Calculations on orthorhombic Y$_{2}$O$_{2}$(SeO$_{3}$) [Pnma, orthorhombic] with r2SCAN+rVV10 yield a magnetic moment per formula unit of 0.00 μB.